{"compound": "PbS", "space_group": "Cmcm", "experiment": "PbS (Fm-3m): band gap = 0.41 eV (direct); PbS (rocksalt, Fm-3m): smallest direct gap = 0.41 eV (300 K)", "method": "HSE06", "theoretical E_g^dir [eV]": 1.68, "theoretical band-gap energy (incl. SOC) [eV]": 1.29, "theoretical E_g^dir (with SOC) [eV]": 1.29}
{"compound": "RbSrIrCl6", "space_group": "P312", "method": "r2SCAN+rVV10", "theoretical E_g^dir [eV]": 2.55, "theoretical band-gap energy (incl. SOC) [eV]": 2.34}
{"compound": "LiBeBO3", "space_group": "P-1", "method": "HSE06", "theoretical E_g^dir [eV]": 8.35}
{"compound": "CuGa(SO₄)₂", "space_group": "C2/m", "method": "HSE06", "theoretical E_g^dir [eV]": 3.92, "theoretical band-gap energy (incl. SOC) [eV]": 3.72}
{"compound": "Pu₃SeBr₇", "space_group": "P3m1", "method": "HSE06", "theoretical E_g^dir [eV]": 2.99}
{"compound": "rhombohedral CsPbF₃", "method": "r2SCAN", "theoretical E_g^dir [eV]": 4.12, "theoretical band-gap energy (incl. SOC) [eV]": 3.08}
{"compound": "Ba₃As₂S₈", "space_group": "P2₁/c", "method": "HSE06", "theoretical E_g^dir [eV]": 2.58, "theoretical band-gap energy (incl. SOC) [eV]": 2.58}
{"compound": "SrFe₂OS₂", "space_group": "Pmmn", "method": "HSE06", "theoretical E_g^dir [eV]": 2.48}
{"compound": "SnIrSe", "space_group": "P21/c", "method": "HSE06", "theoretical E_g^dir [eV]": 1.37, "theoretical band-gap energy (incl. SOC) [eV]": 0.91, "theoretical E_g^dir (with SOC) [eV]": 1.13}
{"compound": "UPuO₄", "space_group": "R3̄m", "method": "HSE06", "theoretical E_g^dir [eV]": 1.17}
{"compound": "Mg₂CdSe₃", "space_group": "Cc", "method": "GW (G₀W₀@r2SCAN)", "theoretical E_g^dir [eV]": 3.55, "Z_VBM": 0.78, "Z_CBM": 0.82, "theoretical band-gap energy (incl. SOC) [eV]": 3.43, "theoretical E_g^dir (with SOC) [eV]": 3.43}
{"compound": "CoCd₄Po₅", "space_group": "I4̄", "method": "HSE06", "theoretical E_g^dir [eV]": 0.73}
{"compound": "GaBr₃", "space_group": "P2₁/c", "method": "SCAN", "theoretical E_g^dir [eV]": 3.75}
{"compound": "Ni(SO₄)₂", "space_group": "C2/m", "method": "HSE06", "theoretical E_g^dir [eV]": 1.93}
{"compound": "Cs₅PuO₆", "space_group": "C2/m", "method": "HSE06", "theoretical E_g^dir [eV]": 3.43}
{"compound": "InVSbF₆", "space_group": "P3", "method": "GW (G₀W₀@r2SCAN)", "theoretical E_g^dir [eV]": 3.27, "theoretical band-gap energy (incl. SOC) [eV]": 3.07, "magnitude of the valence-band-edge exchange splitting [eV]": 1.97, "energy separation between the spin-up and spin-down conduction band minima [eV]": 0.06, "Z_VBM": 0.69, "Z_CBM": 0.80}